CrNi9Si2 (space group P4/mmm) by r2SCAN → volume of the conventional unit cell 126.8 Å³, number of formula units Z 1
monoclinic Ge<sub>2</sub>SiS<sub>6</sub> (space group C2/c) by r2SCAN+rVV10 → volume of the conventional unit cell 844.9 Å³, number of atoms in the cell 36
trigonal Ag<sub>14</sub>Sb<sub>12</sub>O<sub>37</sub> (space group P3) by r2SCAN → unit cell volume (63 atoms) 894.0 Å³
trigonal VW<sub>2</sub>Se<sub>4</sub>Te<sub>2</sub> (space group P3m1) by r2SCAN+rVV10 → unit-cell volume (Z = 1) 205.6 Å³
L21 AlTiCo<sub>2</sub> by PBEsol → unit cell volume 191.4 Å³, number of formula units Z 4, volume per atom 11.96 Å³
In5P4Sb (space group I-4) by PET-OMat-S (machine-learned potential) → volume of the conventional unit cell 564.1 Å³, number of atoms in the cell 20
cubic gallium nitride by PET-OMAD-S+D3(BJ) (machine-learned potential) → unit cell volume 89.49 Å³, number of atoms in the cell 8, volume per atom 11.19 Å³
monoclinic GaIn<sub>4</sub>Sb<sub>2</sub>P<sub>3</sub> (space group Cm) by PET-OMAD-S (machine-learned potential) → unit cell volume 550.0 Å³, number of atoms in the cell 20